Calculated properties

Q: What does r²SCAN give for NiCuAl3 [P-3m1, #164]?
A: The total spin moment is 0.00 μB/formula unit.

Q: What does r2SCAN+U give for BaYFe4O7 [C2, #5]?
A: The total spin moment is 0.00 μB/formula unit.

Task: estimate the r²SCAN result for Sr3Ga2O6 [R-3, #148].
Answer: total spin moment 0.00 μB/formula unit

Task: estimate the r2SCAN+U result for MnInGaO4 [Imma, #74].
Answer: total spin moment 0.00 μB/formula unit